r²SCAN predicts that intermetallic PtAu5Zn8 in #82 has a C_abs/V of a small sphere in water (400–700 nm) of 12 μm²/μm³ and a C_abs/V of a small sphere in water (700–1350 nm) of 1.8 μm²/μm³.

r²SCAN, against HSE06's band edges gives Hg at the Al position in ordered GaAl2O5 in #58 an acceptor level above the VBM of 2.74 eV, an ionisation energy of the defect's deepest level with respect to the closer band edge of 2.74 eV, a defect-related photoluminescence (PL) peak energy of 1.19 eV and a classical capture barrier height in the configuration coordinate diagram of 0.20 eV.

r²SCAN gives sodium bismuth neptunium sulfide (Na4BiNp3S8) in #166 a 300 K effective density of valence-band states NV of 2.3e+20 per cm³, an energy offset ΔE to the next same-spin valence band of 0.00 eV and an energy separation between the spin-up and spin-down valence-band maxima of 1.87 eV.

r²SCAN gives an intermetallic V6Mo(21-31) slab in #148 a vacuum work function of 4.8 eV.

r²SCAN gives barium carbide (BaC8) in #191 a width of the energy range where the principal components of Re ε differ in sign of 0.38 eV and a mean interband ε″ (800–2500 nm) of 12.

r²SCAN gives cubic BaZrO3 in Pm-3m a highest Γ-point phonon frequency including LO-TO splitting of 691 cm^-1.

PET-OMAD-S+D3(BJ) (machine-learned potential) gives ScGaInAlN4 in #6 ((1+1) SL) an atomic volume of 13 Å³/atom.

LAK predicts that Na at the K position in elpasolite K2LiAlH6 (substituted fraction x = 1/8) has a calculated largest gap near EF of 3.281 eV and a calculated energy gap between occupied and unoccupied states of 3.281 eV.

r²SCAN gives rhombohedral BaCeO3 in #167 a ∂Eg/∂p of 11.4 meV/GPa, a calculated bandgap volume deformation potential αV of -1.34 eV, a calculated V(∂Eg^dir/∂V) of -1.34 eV and a B of 118 GPa.

r²SCAN gives MgTaZn2 in P4/mmm a Ta quadrupolar coupling magnitude of 1429 MHz, a highest pure quadrupole resonance frequency of tantalum of 306 MHz, an EFG Vzz (Zn) of -0.38 ×10²¹ V/m², an asymmetry parameter of the electric field gradient at Zn of 0.00, a Zn quadrupolar coupling magnitude of 1.12 MHz and a highest pure quadrupole resonance frequency of zinc of 0.336 MHz.

r²SCAN predicts that an isolated Co solute atom in ζ-Fe2N-type W2C (remark: it replaces W) has a heat of solution ΔH_sol at the solubility limit of 1.00 eV, a volume change ΔV of -3.1 Å³ per solute atom and a solute magnetic moment of 1.4 Bohr magnetons.

r²SCAN predicts that scandium gallium arsenide (Sc6GaAs2) in #189 has an atomic volume of 21 Å³/atom.

r²SCAN+D3(BJ)+SOC gives the (110) surface of HfTi4C5 in I4/m (9.8 Å film) a density of states within about 0.2 eV of the Fermi energy of 0.139 states/eV per atom.

r²SCAN gives Nb-doped Al at 700 K a change in crystal volume due to one solute atom of 2.50 Å^3.

r²SCAN gives intermetallic Ti9ZnBi2 in #123 a total magnetic moment per atom of 0.0 μ_B/atom.

r²SCAN with HSE06 band edges gives Cr at the Sn position in beryllium tin phosphide (BeSnP2) in #122 (remark: further charges may be stable) a ZPL energy for hole capture by the -1 charge state of 0.89 eV, a structural relaxation energy after a defect of charge -1 captures a hole of 0.19 eV, a mean phonon energy of the q → q + 1 hole-capture transition with q = -1 of 34 meV, a lower bound on the Huang–Rhys factor S for hole capture in charge state -1 of 5.7, a ΔEb (classical, nonradiative hole capture, q = -1) of 0.63 eV and a PL band maximum ħω_max for radiative capture of a VBM hole in charge state -1 of 0.70 eV.

r²SCAN gives C15 LaMg2 a median phonon energy weighted by contribution to the resistivity at 77 K of 7.2 meV.

r²SCAN+SOC gives C22H18Br4O4 in #12 a VB spin splitting of 0.00 meV, a linear-in-k valence-band spin-splitting parameter of 0.00 eV Å, a spin splitting ΔCB of 0.00 meV and a linear spin-splitting coefficient of the conduction band of 0.00 eV Å.

PBEsol predicts that Fe2BNS2 in Pma2 has a formation enthalpy of -0.7 eV/atom.

r²SCAN+rVV10 gives YC in I-42d a calculated energy gap of 0.0 eV.

r²SCAN gives intermetallic WCrCoIr in #47 a mean Cr spin magnetic moment including the spin polarization it induces of 1.65 Bohr magnetons and a mean Co spin magnetic moment including the spin polarization it induces of 0.71 Bohr magnetons.

r²SCAN predicts that titanium vanadium arsenide (TiVAs) in #62 has an unscreened Drude plasma energy of 2.66 eV, a smallest principal Drude plasma energy ħω_p of 2.40 eV, a position of the lowest plasmon resonance of 20.55 eV, a solar absorptance αs (opaque) of 42 %, a visible light transmission (VLT) through a 10 nm film of 22 % and a width of the energy range where the principal components of Re ε differ in sign of 0.00 eV.

r²SCAN and r²SCAN+rVV10 predicts that C3H8ON2 in Fdd2 has a frequency of the highest polar LO mode of 3469 cm^-1.

r²SCAN predicts that calcium palladium germanide (Ca2Pd2Ge) in #127 has an atomic volume of 21 Å³/atom.

r²SCAN predicts that SrCaB5O9Cl·H2O in P1 (remark: signs depend on the cell's orientation) has a 52 component of the linear electro-optic tensor r of -0.24 pm/V, a 61 component of the linear electro-optic tensor r of -0.22 pm/V, a 63 component of the linear electro-optic tensor r of -0.16 pm/V, a 43 component of the linear electro-optic tensor r of 0.09 pm/V, a 11 component of the linear electro-optic tensor r of 0.07 pm/V and a 22 component of the linear electro-optic tensor r of 0.02 pm/V.

r²SCAN+rVV10 predicts that a neutral Bi vacancy in telluronevskite (Bi3TeSe2) in P-3m1 (site 2d at 1/3 2/3 0.29, Bi-rich) has a formation energy of the unrelaxed defect of 1.61 eV.

r²SCAN gives bismuth gallium tantalum oxide (Bi2GaTaO7) in #74 an elastic stiffness C11 of 275 GPa, an elastic stiffness C12 of 135 GPa, an elastic stiffness C13 of 133 GPa, an elastic stiffness C22 of 305 GPa, an elastic stiffness C23 of 113 GPa and an elastic stiffness C33 of 295 GPa.

HISS predicts that L12 VPd3 (ε_[111] = +0.75%, uniaxial) (remark: not the ground state; doubtful) has a minimum optical phonon frequency ω_min at the Γ point (imaginary modes negative) of 134.1 cm^-1.

rVV10 gives SnH4 in C2/c a minimum optical phonon frequency ω_min at the Γ point (imaginary modes negative) of 25.26 cm^-1.

r²SCAN+SOC gives ordered CdSe0.25S0.75 in #31 an intrinsic conductivity normalised by the relaxation time τ at 900 K of 0.00061 ×10¹⁸ per Ω m s.

r²SCAN predicts that neutral antisite Cu on the Co sublattice in intermetallic CoNi3Cu4 in #35 (simulation box of 32 atoms) has a density of states within about 0.4 eV of the Fermi energy of 0.821 states/eV per atom, a degree of spin polarisation around EF of -53.96 %, a total magnetization of the cell of 10.91 Bohr magnetons and a highest spin moment of any atom of 1.997 Bohr magnetons.

LAK predicts that orthorhombic NiSi in #62 ((001)-plane biaxial strain: +4.5%) has a calculated energy gap of 0.0 eV. Experimentally, unstrained NiSi (Pnma) has a band gap of 0 eV (metallic, no gap).